DFT results

orthorhombic Ba$_{6}$SrZnSn$_{8}$O$_{24}$ (Amm2, orthorhombic) by r2SCANh -> unit cell volume 1107 Å³, number of atoms in the cell 80, volume per atom 13.84 Å³